DFT results

Crystal & Space group & Theory & Result \\
\hline
Au$_{7}$In$_{2}$Ga$_{2}$ & C2/m & PBEsol & volume of the unit cell (Z = 2) 426.7 Å³ \\
TaW$_{2}$Mo & Pmma & r²SCAN & volume of the unit cell 130.1 Å³; number of formula units Z 2 \\
BaLa$_{2}$CuS$_{5}$ & I4/mcm & PET-OMat-S (machine-learned potential) & volume of the unit cell (36 atoms) 863.4 Å³ \\
SbGaSe$_{2}$Te & R3m & PBE+D3(BJ) & volume of the unit cell (hexagonal axes, 15 atoms) 384.3 Å³ \\
WGeSi & I4mm & MACE-MPA-0 (machine-learned potential) & volume of the unit cell (Z = 2) 86.48 Å³ \\
Tb$_{2}$Ir$_{2}$Hg & C2/c & PBEsol & volume of the unit cell 417.2 Å³; number of formula units Z 4 \\
BaTi$_{5}$GaN$_{2}$ & P$\bar{1}$ & r²SCAN & volume of the unit cell 1312 Å³; number of atoms in the cell 72 \\
2H-BaCoO$_{3}$ & - & r2SCAN+U & volume of the unit cell (10 atoms) 132.4 Å³ \\
InGaSb$_{2}$Se$_{2}$Te$_{4}$ & Pm & BEEF-vdW & volume of the unit cell 314.0 Å³; number of formula units Z 1 \\
RuW$_{2}$Te$_{4}$ & P$\bar{1}$ & r2SCAN+rVV10 & volume of the unit cell 352.9 Å³; number of formula units Z 2 \\
Kr & Fm$\bar{3}$m & SevenNet-0+D3(BJ) (machine-learned potential) & volume of the unit cell 207.7 Å³; number of atoms in the cell 4 \\
hcp Sc & - & r2SCANh & volume of the unit cell 50.02 Å³; number of atoms in the cell 2 \\
Ba$_{2}$Ag & I4/mmm & r2SCAN+rVV10 & volume of the unit cell (6 atoms) 255.1 Å³; volume per atom 42.52 Å³ \\
rutile VO$_{2}$ & - & SevenNet-0 (machine-learned potential) & volume of the unit cell 62.30 Å³; number of formula units Z 2 \\
PtCu$_{2}$P$_{2}$ & Cmc2$_{1}$ & r2SCAN+rVV10 & volume of the unit cell (Z = 32) 2262 Å³ \\
ordered MgSe$_{0.5}$Te$_{0.5}$ & R3m & PBEsol & volume of the unit cell (hexagonal axes) 354.9 Å³; number of atoms in the cell 12 \\
Sc4Ag4Al3Ga & Imm2 & MACE-MPA-0 (machine-learned potential) & volume of the unit cell 458.9 Å³; number of formula units Z 2; volume per atom 19.12 Å³ \\
4H-SnS$_{2}$ & - & PET-MAD-S 1.6+D3(BJ) (machine-learned potential) & volume of the unit cell (6 atoms) 137.7 Å³ \\
Ca2ZnGa & Fm-3m & PBEsol & volume of the unit cell 376.7 Å³; number of formula units Z 4 \\
W2Cu & P-3m1 & HSE06 & volume of the unit cell 44.22 Å³; number of formula units Z 1 \\
C5H5BO4 & P21/c & rVV10 & volume of the unit cell 572.7 Å³; number of formula units Z 4 \\
Co$_{2}$Ni$_{2}$SnSi$_{7}$ & Fmm2 & PET-OMat-S (machine-learned potential) & volume of the unit cell 666.6 Å³; number of atoms in the cell 48 \\
HgAu$_{2}$S$_{2}$ & C2/c & r2SCAN+rVV10 & volume of the unit cell (20 atoms) 490.8 Å³ \\
Ti$_{4}$Re$_{3}$Ni & Im$\bar{3}$m & r²SCAN & volume of the unit cell (Z = 2) 233.6 Å³ \\